Computed values

| compound | symmetry | theory | shear modulus [GPa] | Young modulus [GPa] | negative ratio of transverse to axial strain | theoretical density [g/cm³] | incompressibility K [GPa] | universal anisotropy index A^U |
|---|---|---|---|---|---|---|---|---|
| cubic La₁₂GeSi₆ | Im-3, #204 | DFT-r2SCAN | 6.5 | 18.4 | 0.42 | 5.56 | 40.0 | 9.1 |